{"formula": "tetragonal Hf8Ni3Ag", "sg": "P4/mmm, No. 123", "xc": "r2SCAN meta-GGA", "average Bader volume per Hf atom [Å^3]": 17.7, "average Bader volume per Ni atom [Å^3]": 18.3, "average Bader volume per Ag atom [Å^3]": 22.9}
{"formula": "GaAs0.125P0.875/In0.125Ga0.875P on In0.125Ga0.875P(001)", "xc": "HSE06 + SOC", "conduction band offset of In0.125Ga0.875P with respect to GaAs0.125P0.875 [eV]": 0.0422, "valence band offset of GaAs0.125P0.875 with respect to In0.125Ga0.875P [eV]": 0.0766, "theoretical band gap of GaAs0.125P0.875 [eV]": 2.08, "theoretical band gap of In0.125Ga0.875P [eV]": 2.20}
{"formula": "alpha-Sr2VO4", "sg": "I4/mmm", "case": "+3% biaxial strain in the (001) plane", "xc": "r2SCAN meta-GGA", "remark": "doubtful", "lowest zone-centre optic mode frequency (negative when imaginary) [cm⁻¹]": -95.98}
{"formula": "ZnSe(100)/tetragonal ZrO2(001) heterojunction", "xc": "r²SCAN+rVV10 with HSE06 band edges", "valence band offset of ZnSe with respect to ZrO2 [eV]": 3.76, "conduction band offset of ZnSe with respect to ZrO2 [eV]": 0.41}
{"formula": "wurtzite GaN", "sg": "P63mc", "case": "C on N's site next to a vacancy of N", "xc": "HSE06 hybrid DFT", "(+2/0) transition level above the valence band [eV]": 0.89, "(+2/0) transition level below the conduction band [eV]": 2.30}
{"formula": "orthorhombic ordered Sc0.5In0.25Al0.25N", "sg": "Cmmm, No. 65", "case": "neutral vacancy on the N sublattice (next to 2 Al, 2 In and 2 Sc), 48-atom cell, μi = μi(pure element)", "xc": "SevenNet-0+D3(BJ) (machine-learned potential)", "energy of formation [eV]": 2.50}
{"formula": "tetragonal Mg5NiAg", "sg": "P4/mmm, No. 123", "xc": "r2SCAN meta-GGA", "N_3d(EF) of Ni in states/(eV·Ni atom)": 0.46, "N_4d(EF) of Ag in states/(eV·Ag atom)": 0.023}
{"formula": "rhombohedral K3Er3ZrS8", "sg": "R-3m, No. 166", "xc": "r²SCAN+rVV10", "mean Bader charge on potassium atoms [e]": 0.82, "mean Bader charge on erbium atoms [e]": 1.97, "mean Bader charge on zirconium atoms [e]": 2.24, "mean Bader charge on sulfur atoms [e]": -1.32}
{"formula": "monoclinic tantala (Ta2O5)", "sg": "P2/m, No. 10", "experimental value": "Ta2O5 (phase not stated): refractive index = 2.27 (at 488 nm)", "xc": "r²SCAN shifted to the HSE06 gap", "refractive index at 589 nm at 26° to the c axis": 2.10, "principal refractive index at 589 nm (28° from a)": 2.17, "refractive index nb at 589 nm": 2.38}
{"formula": "tetragonal ordered AlP0.2Sb0.8", "sg": "I-4, No. 82", "case": "at p = 3 GPa", "xc": "DFT (PBEsol)", "isotropic shear modulus μ (Hill approximation) [GPa]": 31.31, "VRH Young's modulus [GPa]": 82.02, "elastic constant C11 [GPa]": 107.0, "elastic constant C12 [GPa]": 50.67, "elastic constant C13 [GPa]": 57.82}
{"formula": "cubic CsK2P", "sg": "Fm-3m, No. 225", "xc": "r2SCAN meta-GGA", "remark": "doubtful", "mh* (harmonic average over directions) [m_e]": 0.978}
{"formula": "pyrochlore Sm2Tc2O7", "xc": "r2SCAN meta-GGA", "number of electrons in occupied 5d states per Sm atom": 1.2, "barycentre of the filled part of the Sm 5d band referenced to the valence band edge Ev [eV]": -4.44, "number of electrons in occupied 4d states per Tc atom": 4.7, "barycentre of the filled part of the Tc 4d band referenced to the valence band edge Ev [eV]": -3.44, "number of electrons in occupied 2p states per O atom": 4.9, "barycentre of the filled part of the O 2p band referenced to the valence band edge Ev [eV]": -3.98}
{"formula": "hexagonal RuNb4S8", "sg": "P63/mmc, No. 194", "xc": "r2SCAN meta-GGA", "electric field gradient Vzz at Ru [×10²¹ V/m²]": 7.29, "EFG asymmetry parameter η at the Ru site": 0.00, "magnitude of the Ru quadrupole coupling constant [MHz]": 81.1, "highest ν_NQR(Ru) [MHz]": 24.3}
{"formula": "orthorhombic Ca2Au7", "sg": "Cmcm, No. 63", "xc": "r2SCAN meta-GGA", "average Bader volume per Ca atom [Å^3]": 13.4, "average Bader volume per Au atom [Å^3]": 22.0}
{"formula": "α′-Ag3In", "sg": "Pm-3m, No. 221", "xc": "r²SCAN+rVV10", "theoretical density [g/cc]": 10.13, "ΔE vs. competing phases [meV atom⁻¹]": 13, "cohesion energy [eV atom⁻¹]": 3.09, "D(EF) [per eV per atom]": 0.28}
{"formula": "tetragonal BaPtIn3", "sg": "P4/nmm, No. 129", "xc": "r2SCAN meta-GGA", "compression modulus [GPa]": 59}
{"formula": "inverse spinel nickel ferrite", "sg": "Imma, No. 74", "xc": "r2SCAN meta-GGA", "remark": "in the model cell's axes, which needn't be the real crystal's", "elastic constant C11 [GPa]": 315, "elastic constant C12 [GPa]": 133, "elastic constant C13 [GPa]": 148, "elastic constant C33 [GPa]": 272, "elastic constant C44 [GPa]": 79.8, "elastic constant C66 [GPa]": 64.1}
{"formula": "rhombohedral Ag6NbF12", "sg": "R-3, No. 148", "xc": "r2SCAN meta-GGA", "product of resistivity and electron mean free path along the least favourable axis [×10⁻¹⁶ Ω m²]": 473, "current spin polarisation P [%]": -97}
{"formula": "Y2Te5", "sg": "Cmcm", "xc": "r²SCAN+rVV10", "interlayer spacing in the crystal [angstrom]": 21.78, "shortest interatomic distance between layers [angstrom]": 4.32}
{"formula": "tetragonal TaMn5Al4", "sg": "P4/mmm, No. 123", "xc": "r2SCAN meta-GGA", "theoretical density [g/cc]": 6.47}
{"formula": "tetragonal ZrPt5Ag2", "sg": "I4/mmm, No. 139", "xc": "DFT (PBEsol)", "mean density of states in a window of roughly ±0.2 eV centred on EF [states/eV per atom]": 0.625}
{"formula": "tetragonal RuPdPt4", "sg": "P4/mmm, No. 123", "xc": "r2SCAN meta-GGA", "first-neighbor distance r(Ru–Pt) [angstrom]": 2.70, "shortest Pd–Pd bond length [angstrom]": 2.75, "shortest Pt–Pt bond length [angstrom]": 2.75}
{"formula": "monoclinic Rb3SiTe3", "sg": "C2/m, No. 12", "xc": "SevenNet-0 (machine-learned potential)", "remark": "without LO-TO splitting", "highest phonon wavenumber at q = 0 (without LO–TO splitting) [cm⁻¹]": 367}
{"formula": "rhombohedral CdRhF6", "sg": "R-3, No. 148", "xc": "r2SCAN meta-GGA", "Weiss constant θ [K]": -0.26}
{"formula": "orthorhombic CeRuB2", "sg": "Pnma, No. 62", "xc": "r2SCAN meta-GGA", "stiffness coefficient c11 [GPa]": 290, "stiffness coefficient c12 [GPa]": 84.7, "stiffness coefficient c13 [GPa]": 188, "stiffness coefficient c22 [GPa]": 361, "stiffness coefficient c23 [GPa]": 128, "stiffness coefficient c33 [GPa]": 256}
{"formula": "beta-KCeF4", "xc": "r²SCAN+U", "F_vib including zero-point energy at 50 K [meV atom⁻¹]": 40, "F_vib including zero-point energy at 100 K [meV atom⁻¹]": 37, "F_vib including zero-point energy at 200 K [meV atom⁻¹]": 23, "F_vib including zero-point energy at 298 K [meV atom⁻¹]": -1, "F_vib including zero-point energy at 600 K [meV atom⁻¹]": -117, "F_vib including zero-point energy at 1000 K [meV atom⁻¹]": -330}
{"formula": "monoclinic Ta4Si", "sg": "P21/m, No. 11", "case": "compare: mixture", "xc": "BEEF-vdW against the same mixture relaxed again", "reaction energy for formation from competing phases with the BEEF-vdW functional [meV atom⁻¹]": 15}
{"formula": "triclinic NaSO4", "sg": "P-1, No. 2", "xc": "HSE06 hybrid DFT", "heat of formation [eV atom⁻¹]": -1.53}
{"formula": "Zn3Sn2O7", "sg": "Cmc21", "case": "Mg substituting for Zn (site 2 of 2), 1 in 12", "xc": "DSH", "theoretical width of the largest electronic gap close to EF [eV]": 4.176, "theoretical electronic gap between occupied and empty levels [eV]": 4.176}
{"formula": "hexagonal lithium fluoride (LiF)", "sg": "P63/mmc, No. 194", "experimental value": "LiF (Fm-3m): band gap = 13.6 eV (direct)", "xc": "HSEsol+SOC", "theoretical band gap [eV]": 9.94}
{"formula": "HfO2", "sg": "P42/nmc", "case": "-1.5% biaxial strain in the (110) plane", "experimental value": "unstrained HfO2 (monoclinic, P21/c): thermal conductivity = 1.14 W/(m K); unstrained HfO2 (phase not stated): thermal conductivity = 1.67 W/(m K) (311 K)", "xc": "r2SCAN meta-GGA", "lowest zone-centre optic mode frequency (negative when imaginary) [cm⁻¹]": 99.05, "directionally averaged lattice thermal conductivity κL at 300 K [W m⁻¹ K⁻¹]": 5.906, "300 K lattice thermal conductivity (LTC) transverse to the c axis [W m⁻¹ K⁻¹]": 6.407, "lattice thermal conductivity in the c direction at 300 K [W m⁻¹ K⁻¹]": 4.904, "average lattice thermal conductivity of the isotopically pure crystal at 300 K [W m⁻¹ K⁻¹]": 5.912}
{"formula": "NaPdPS4", "sg": "I4/mcm", "case": "electrons", "xc": "r²SCAN + SOC", "thermopower at 600 K for a doping level of 1e+18 cm⁻³ [μV K⁻¹]": -643, "thermopower at 600 K for a doping level of 1e+19 cm⁻³ [μV K⁻¹]": -445, "thermopower at 600 K for a doping level of 1e+20 cm⁻³ [μV K⁻¹]": -253, "thermopower at 600 K for a doping level of 1e+21 cm⁻³ [μV K⁻¹]": -88}